First-principles data

r2SCAN predicts that tetragonal Nb2B (space group P42/mnm, #136) has a volume per atom of 15.3 Å^3/atom.